Computed values

Calculations on Sr2SnZrO6 (space group P4/mmm) with MACE-MPA-0 (machine-learned potential) yield a unit cell volume (10 atoms) of 143.1 Å³ and a volume per atom of 14.31 Å³.

Calculations on Li8O(AsO4)2 (space group P-1) with DFT-r2SCAN yield a unit cell volume of 197.4 Å³ and a number of atoms in the cell of 19.

With DFT-r2SCAN, we obtain for Ca2PdPt3Zn4 (space group P-4m2) a unit cell volume (Z = 1) of 184.0 Å³ and a volume per atom of 18.40 Å³.

With SevenNet-0 (machine-learned potential), we obtain for W7Ru (space group C2/m) a volume of the conventional unit cell of 255.9 Å³ and a number of atoms in the cell of 16.

With DFT-r2SCAN, we obtain for Pb2CdS2Se (space group P-3m1) a volume of the conventional unit cell of 151.6 Å³ and a number of atoms in the cell of 6.

Calculations on MnOsF6 (space group R-3) with DFT-r2SCAN yield a conventional cell volume (hexagonal axes, Z = 3) of 321.4 Å³.

Calculations on Hf3ZnAl2 (space group P4/mmm) with DFT-r2SCAN yield a volume of the unit cell of 109.7 Å³ and a number of formula units Z of 1.

With SevenNet-0 (machine-learned potential), we obtain for Ga4P2AsSb (space group I-4) a volume of the unit cell of 373.1 Å³, a number of formula units Z of 2 and a volume per atom of 23.32 Å³.

Calculations on monoclinic KO3Cl with DFT-PBEsol yield a volume of the conventional unit cell (Z = 2) of 172.5 Å³ and a volume per atom of 17.25 Å³.

Calculations on Gd2Sn2O7 (space group C2/m) with CHGNet 0.3.0 (machine-learned potential) yield a unit cell volume (Z = 2) of 374.0 Å³ and a volume per atom of 17.00 Å³.

Calculations on NaAsCO (space group R3m) with SevenNet-0 (machine-learned potential) (remark: doubtful: it relaxed to a cell whose proportions differ from the given one's by over 8%) yield a unit cell volume (hexagonal axes) of 437.7 Å³ and a number of formula units Z of 3.

With DFT-PBE, we obtain for Sr2HfTaO6 (space group P4/mmm) a unit-cell volume (Z = 1) of 138.4 Å³.

With PET-OMat-S (machine-learned potential), we obtain for RuPdSi2 (space group P2_1) a unit cell volume (8 atoms) of 107.9 Å³.

Calculations on MnCdTe2 (space group R3m) with DFT (LDA) (remark: not the ground state) yield a cell volume V (hexagonal axes, 12 atoms) of 378.3 Å³ and a volume per atom of 31.53 Å³.

With GFN1-xTB (tight binding), we obtain for WZ InAs a cell volume (Z = 2) of 112.4 Å³.

Calculations on C6F6 (space group P2_1/c) with DFT (LDA) yield a unit cell volume (24 atoms) of 262.0 Å³ and a volume per atom of 10.91 Å³.

With DFT-PBEsol, we obtain for TiVC2 (space group P-6m2) a unit cell volume of 43.90 Å³, a number of atoms in the cell of 4 and a volume per atom of 10.97 Å³.

With SevenNet-0 (machine-learned potential), we obtain for ordered Mg0.25Zn0.75S0.25Te0.75 (space group Pmm2) a volume of the unit cell (8 atoms) of 223.4 Å³.

With DFT-PBE, we obtain for VB (space group Pnma) a conventional cell volume of 72.80 Å³ and a number of atoms in the cell of 8.

With PET-MAD-S 1.6 (machine-learned potential), we obtain for Pd8PI (space group P-4) a volume of the conventional unit cell of 163.6 Å³ and a number of formula units Z of 1.

Calculations on BaLa2Au (space group P4mm) with AM05 yield a volume of the unit cell (Z = 1) of 136.2 Å³.

With PET-OMat-S (machine-learned potential), we obtain for SrTiO3 (space group P4mm) a volume of the conventional unit cell of 61.74 Å³ and a number of formula units Z of 1.

With DFT-r2SCAN, we obtain for Zr3Ge2SiN8 (space group R3m) a volume of the conventional unit cell (hexagonal axes) of 490.0 Å³ and a number of atoms in the cell of 42.

With DFT-r2SCAN, we obtain for Am3TaO6 (space group P2_1/c) a cell volume V (Z = 2) of 291.6 Å³.